We ran DFT-PBEsol on AlB2-type TaB2 (P6/mmm) (at 8 GPa) (remark: doubtful) and found that its intrinsic resistivity at 300 K is 8.2 micro-ohm cm. Experiment gives TaB2 (P6/mmm) at ambient pressure a resistivity of 14 μΩ cm (298 K, probably sintered sample).